Calculated properties

a PtCaGe(201) slab [Pnma, No. 62] was studied in r2SCAN, where its surface energy equals 1.02 J/m2. Sn$_{8}$PdY$_{4}$ [Pmm2, No. 25] was studied in r2SCAN, where its field gradient Vzz (Pd) equals 0.62 ×10²¹ V/m², its field gradient's asymmetry (Pd) equals 0.09, its quadrupole coupling size (Pd) equals 9.83 MHz and its highest NQR line (Pd) equals 2.94 MHz. Within r2SCAN, HfFe4Al8 [I4/mmm] is found to have a resistivity times mean free path along worst axis of 26.4 ×10⁻¹⁶ Ω m² and a spin polarisation of current of 29 %. Within r2SCAN, AmGdRa$_{2}$O$_{6}$ [Fm$\bar{3}$m, No. 225] is found to have an energy above hull of 0.0 meV/atom, a cohesive energy of 5.73 eV/atom, a density of 9.23 g/cm³ and a formation energy with spin-orbit coupling of -3.158 eV/atom. C$_{12}$H$_{15}$ClO$_{3}$ [P2$_{1}$, No. 4] was studied in HSE06, where its calculated band gap equals 5.37 eV. a film of cubic RuAl(110) on zircon-type ZrSiO$_{4}$(100) was studied in r²SCAN+rVV10 (remark: this method failed a lab check: work of separation), where its work of separation equals 1.08 J/m². Hf$_{2}$Sr$_{3}$O$_{7}$ [Ccce, No. 68] was studied in PBE0, where its calculated least direct gap equals 6.46 eV, its calculated band gap with spin-orbit coupling equals 6.42 eV, its density equals 6.96 g/cm³ and its energy above competing phases equals 11 meV/atom. ZnAg$_{4}$Sr [P$\bar{6}$m2, No. 187] was studied in r2SCAN (remark: metallic, and in good metals electrons carry most of the heat), where its bulk over shear modulus equals 2.78, its longitudinal sound speed equals 3.66 km/s, its transverse sound speed equals 1.80 km/s, its mean sound speed equals 2.02 km/s, its Debye temperature equals 218 K and its minimum lattice thermal conductivity equals 0.53 W/(m K). AlScCaSiO$_{6}$ [P2$_{1}$/c, No. 14] was studied in HSE06, where its calculated band gap equals 6.95 eV. GaPt$_{2}$YSi [P4/nmm, No. 129] was studied in r2SCAN, where its permittivity at 633 nm (ε1) equals -5.9 and its permittivity at 633 nm (ε2) equals 10. Within GW (G0W0@r²SCAN), NbMgLaSrO$_{6}$ [I$\bar{4}$, No. 82] is found to have a quasiparticle weight at valence top of 0.76 and a quasiparticle weight at conduction bottom of 0.80. InTlK$_{2}$Cl$_{4}$ [P2/m, No. 10] was studied in r²SCAN+rVV10, where its electron density of states mass equals 0.50 m_e, its effective density of conduction states at 300 K equals 8.9e+18 per cm³, its distance to the next conduction band equals 0.26 eV, its hole mass equals 6.7 m_e, its hole density of states mass equals 9.2 m_e and its effective density of valence states at 300 K equals 7e+20 per cm³. I4/mmm Bi2O2Se(101) on P4mm PbTiO3(100) was studied in r²SCAN+rVV10, where its work of separation equals 0.93 J/m², its shortest distance across equals 1.97 Å and its interface dipole equals -0.57 eV. Within r2SCAN, the (103) surface of LaPdCuGa2 [P4/nmm] is found to have a work function of 3.84 eV. Within r2SCAN, Ta$_{2}$Ge [I4/mmm, No. 139] is found to have a density of 14.16 g/cm³, a cohesive energy of 6.78 eV/atom and a states at Fermi level of 0.392 per eV per atom. RuNi$_{3}$La$_{2}$ [R$\bar{3}$m, No. 166] was studied in r2SCAN, where its bulk modulus equals 122 GPa. Within r2SCAN, PtNiZrMg [F$\bar{4}$3m, No. 216] is found to have a colour CIELAB (L*) of 70, a colour CIELAB (a*) of 3, a colour CIELAB (b*) of -5 and a colour CIELAB (C*) of 6. Within r2SCAN, B2 GaRu is found to have a superconducting temperature at other mu star (0.10) of 2.0 K and a superconducting temperature at other mu star (0.16) of 0.58 K. Within r2SCAN, Ga$_{7}$Ni$_{5}$Y [Imm2, No. 44] is found to have an interband ε2 (3 eV) of 17 and an interband ε2 (5 eV) of 12. Within r²SCAN+rVV10, Rb2MnTe2 [Ibam] (at 300 K) is found to have a cubic forces at classical thermal displacements percent of harmonic of 26, a four phonon percent of heat carrying phonons scattering of 12 and a tunnelling percent of conductivity of 10. UK$_{2}$As$_{2}$Se$_{6}$ [P$\bar{1}$, No. 2] was studied in r²SCAN+rVV10 shifted to the HSE06 gap, where its calculated onset above band gap equals 0.03 eV, its onset of direct absorption at 10 per μm equals 3.42 eV, its direct absorption at 589 nm equals 0.00 per μm and its efficiency of an ideal solar cell 0.5 μm thick by direct absorption equals 7.7 %. YFe3Al9 [C2/m] was studied in r2SCAN, where its electrons per atom (filled shells, Y 4d) equals 2.4, its band centre from the Fermi level (filled shells, Y 4d) equals -2.58 eV, its electrons per atom (filled shells, Fe 3d) equals 7.0, its band centre from the Fermi level (filled shells, Fe 3d) equals -2.18 eV, its electrons per atom (filled shells, Al 3p) equals 2.2 and its band centre from the Fermi level (filled shells, Al 3p) equals -3.99 eV. Cr2Ni9Sb [P4/mmm] was studied in r2SCAN, where its formation energy equals -0.01 eV/atom. Within r²SCAN+U, AlCrB$_{2}$O$_{6}$ [R$\bar{3}$, No. 148] (temperature: 300) (remark: without scattering by spins) is found to have a lattice thermal conductivity in its best direction at 300 K by the Boltzmann equation in r2SCAN+U of 43.51 W/(m K), a mean lattice thermal conductivity with one isotope of each element at 300 K by the Boltzmann equation in r2SCAN+U of 42.16 W/(m K), a lattice thermal conductivity along a at 300 K by the Boltzmann equation in r2SCAN+U of 43.51 W/(m K), a lattice thermal conductivity along b at 300 K by the Boltzmann equation in r2SCAN+U of 43.51 W/(m K) and a lattice thermal conductivity along c at 300 K by the Boltzmann equation in r2SCAN+U of 37.20 W/(m K).